formula; space group; functional; result
Sc2Nb3Ge3; Amm2; DFT-r2SCAN; "unit-cell volume (Z = 4) 575.0 Å³; volume per atom 17.97 Å³"
ScGaN2; P-4m2; DFT-PBE; "conventional cell volume 53.01 Å³; number of formula units Z 1"
RuRhGa2; Fm-3m; PET-OMAD-S (machine-learned potential); unit cell volume (Z = 4) 212.8 Å³
zinc-blende MgSe; F-43m; WC; "unit cell volume 215.1 Å³; number of atoms in the cell 8"
ordered SrHf0.5Zr0.5O3; Amm2; DFT-PBE; unit-cell volume (20 atoms) 288.0 Å³
wurtzite InAs; -; DFT-PBEsol; unit cell volume (Z = 2) 113.0 Å³
Cu2Cd3Sn3O8; C2; DFT-r2SCAN; "cell volume V 469.3 Å³; number of formula units Z 2"
CuGaSi2O6; R3; DFT-HSE06; unit cell volume (hexagonal axes, Z = 3) 266.3 Å³